When HfSnF6 in Fm-3m is calculated with r2SCAN, the main component Vzz of the EFG tensor at Hf is 0.00 ×10²¹ V/m², the main component Vzz of the EFG tensor at Sn is 0.00 ×10²¹ V/m², the main component Vzz of the EFG tensor at F is 5.98 ×10²¹ V/m² and the η of the EFG at F is 0.00.
When Sr2Ir5Si4 in Fmmm is calculated with r2SCAN, the main component Vzz of the EFG tensor at Sr is 4.75 ×10²¹ V/m², the η of the EFG at Sr is 0.86, the magnitude of the Sr quadrupole coupling constant is 35.0 MHz, the frequency of the uppermost Sr NQR line is 5.47 MHz, the main component Vzz of the EFG tensor at Si is -3.65 ×10²¹ V/m² and the η of the EFG at Si is 0.89.